First-principles data

SCAN predicts that the zirconium platinum germanide ZrPtGe (F-43m) has a unit cell volume (12 atoms) of 228.8 Å³.
DFT (PBEsol) gives the Ti-Rh-In compound TiRh2In (Fm-3m) a unit cell volume (16 atoms) of 244.5 Å³.
r2SCAN+rVV10 gives tetragonal BiOBr (P4/nmm) a unit cell volume (6 atoms) of 125.3 Å³.
r2SCAN meta-GGA predicts that In4AsNSb2 (Pm) has a unit cell volume of 221.3 Å³ and a number of formula units Z of 1.
r2SCAN meta-GGA predicts that the silver phosphide AgP2 (P21/c) has a unit cell volume (12 atoms) of 227.4 Å³ and a volume per atom of 18.95 Å³.
r2SCAN meta-GGA gives Sc2Zr4C3S3 (C2/c) a volume of the conventional unit cell of 740.2 Å³ and a number of atoms in the cell of 48.
PET-OMat-S (machine-learned potential) predicts that Pb4SnS4Se (Imm2) has a volume of the conventional unit cell (20 atoms) of 545.1 Å³.
r2SCAN meta-GGA gives the Ni-Ag-In compound NiAgIn (F-43m) a volume of the unit cell (12 atoms) of 219.4 Å³ and a volume per atom of 18.28 Å³.
vdW-DF3-opt1 gives the Co-Pt-Al compound CoPt2Al4 (R-3m) a unit cell volume (hexagonal axes) of 308.6 Å³, a number of formula units Z of 3 and a volume per atom of 14.69 Å³.
r2SCAN+rVV10 predicts that FrRuCl6 (R-3m) has a unit cell volume (hexagonal axes, 24 atoms) of 715.7 Å³.
r2SCAN+U gives the chromium titanium oxide CrTi2O5 (P2/m) a unit-cell volume of 171.4 Å³, a number of formula units Z of 2 and a volume per atom of 10.71 Å³.
r2SCAN+rVV10 gives Sr3Ge2Se7 (P21/c) a unit-cell volume of 1327 Å³ and a number of atoms in the cell of 48.
r2SCAN meta-GGA predicts that the chromium rhodium carbide Cr2Rh2C (R-3m) has a volume of the unit cell (hexagonal axes) of 167.4 Å³, a number of atoms in the cell of 15 and a volume per atom of 11.16 Å³.
HSE06 hybrid DFT gives the Sr-In compound Sr2In (P-62m) a volume of the conventional unit cell of 367.4 Å³, a number of formula units Z of 3 and a volume per atom of 40.82 Å³.
DFT (PBE) predicts that PtAl4 (I4/mmm) has a unit cell volume (Z = 2) of 158.3 Å³.
Tersoff (force field) predicts that ordered Si0.2Ge0.8 (R-3m) has a volume of the unit cell (hexagonal axes) of 661.6 Å³ and a number of atoms in the cell of 30.